First-principles data

Rh6Ga5 in Immm, #71 was studied in r²SCAN, where its resistivity–mean free path product along the worst axis equals 14.1 ×10⁻¹⁶ Ω m². Within r²SCAN, Hf2RuRh in Pmma is found to have a resistivity–mean free path product along the worst axis of 11.3 ×10⁻¹⁶ Ω m². Within r²SCAN, BaSr2Ni in Pnna, #52 is found to have a resistivity–mean free path product along the worst axis of 110 ×10⁻¹⁶ Ω m². Within r²SCAN, PbV4Se8 in C2/m, #12 is found to have a resistivity–mean free path product along the worst axis of 647 ×10⁻¹⁶ Ω m² and a transport spin polarisation of 94 %. Mg2PdAl3 in P63/mmc, #194 was studied in r²SCAN, where its resistivity–mean free path product along the worst axis equals 17.1 ×10⁻¹⁶ Ω m². Within r²SCAN, La2CuAu3Zn4 in P-4m2, #115 is found to have a resistivity–mean free path product along the worst axis of 21.0 ×10⁻¹⁶ Ω m². Ba2AgGa7 in P-4m2, #115 was studied in r²SCAN, where its resistivity–mean free path product along the worst axis equals 38.8 ×10⁻¹⁶ Ω m². ScSn2 in Cmmm, #65 was studied in r²SCAN, where its resistivity–mean free path product along the worst axis equals 20.9 ×10⁻¹⁶ Ω m². Within r²SCAN, Ba3TaNb4O15 in P4/mbm, #127 is found to have a resistivity–mean free path product along the worst axis of 292 ×10⁻¹⁶ Ω m². Within r²SCAN, YMo2Ga2 in I4/mmm, #139 is found to have a resistivity–mean free path product along the worst axis of 34.6 ×10⁻¹⁶ Ω m². La3Si3Cl2 in C2/m, #12 was studied in r2SCAN+rVV10, where its resistivity–mean free path product along the worst axis equals 332 ×10⁻¹⁶ Ω m². Within r²SCAN, Ca3NiZn in C2/m, #12 is found to have a resistivity–mean free path product along the worst axis of 34.0 ×10⁻¹⁶ Ω m². Within r²SCAN, Sc3Cu4Si4 in Immm, #71 is found to have a resistivity–mean free path product along the worst axis of 52.7 ×10⁻¹⁶ Ω m². Hf5Ge3P in P63/mcm, #193 was studied in r²SCAN, where its resistivity–mean free path product along the worst axis equals 30.6 ×10⁻¹⁶ Ω m². ZrPdZn in Immm, #71 was studied in r²SCAN, where its resistivity–mean free path product along the worst axis equals 15.7 ×10⁻¹⁶ Ω m². Within r²SCAN, La2Ni3RuP4 in P-4m2, #115 is found to have a resistivity–mean free path product along the worst axis of 43.4 ×10⁻¹⁶ Ω m² and a transport spin polarisation of 13 %. LaAl2 in P63/mmc, #194 was studied in r²SCAN, where its resistivity–mean free path product along the worst axis equals 17.2 ×10⁻¹⁶ Ω m². YMg3Pd4 in P4/mmm was studied in r²SCAN, where its resistivity–mean free path product along the worst axis equals 42.7 ×10⁻¹⁶ Ω m². Within r²SCAN, Hf8C4N3 in C2/m is found to have a resistivity–mean free path product along the worst axis of 24.0 ×10⁻¹⁶ Ω m². Within r²SCAN, Y3HfGa12 in P4/mmm, #123 is found to have a resistivity–mean free path product along the worst axis of 16.7 ×10⁻¹⁶ Ω m². Within r²SCAN, Sc4RhPd2Zn in R-3m is found to have a resistivity–mean free path product along the worst axis of 12.1 ×10⁻¹⁶ Ω m². Within r²SCAN, Ni3Te2 in R32, #155 is found to have a resistivity–mean free path product along the worst axis of 19.3 ×10⁻¹⁶ Ω m². Within r2SCAN+rVV10, BaZr3Se6 in P21/m, #11 is found to have a resistivity–mean free path product along the worst axis of 384 ×10⁻¹⁶ Ω m². Mn3NiPd12 in P4/mmm, #123 was studied in r²SCAN, where its resistivity–mean free path product along the worst axis equals 11.3 ×10⁻¹⁶ Ω m² and its transport spin polarisation equals 50 %. Within r2SCAN+rVV10, Ag7SbTe6 in R3, #146 is found to have a resistivity–mean free path product along the worst axis of 47.3 ×10⁻¹⁶ Ω m². Within r²SCAN, Ca2GaSn4 in I4/mmm, #139 is found to have a resistivity–mean free path product along the worst axis of 23.6 ×10⁻¹⁶ Ω m². Within r²SCAN, Ca3Ga2Al3 in P63/mmc, #194 is found to have a resistivity–mean free path product along the worst axis of 25.1 ×10⁻¹⁶ Ω m². Within r²SCAN, CaPd2Ag3 in P6/mmm, #191 is found to have a resistivity–mean free path product along the worst axis of 15.9 ×10⁻¹⁶ Ω m². Within r²SCAN, Y2ScIn9 in P4/mmm, #123 is found to have a resistivity–mean free path product along the worst axis of 12.8 ×10⁻¹⁶ Ω m². Within r²SCAN, Y4NiPt3 in Pm is found to have a resistivity–mean free path product along the worst axis of 25.0 ×10⁻¹⁶ Ω m². Sc6FeGe2 in P-62m, #189 was studied in r²SCAN, where its resistivity–mean free path product along the worst axis equals 81.1 ×10⁻¹⁶ Ω m² and its transport spin polarisation equals 0.0 %. Y2ZnIn3 in P63/mmc, #194 was studied in r²SCAN, where its resistivity–mean free path product along the worst axis equals 22.2 ×10⁻¹⁶ Ω m².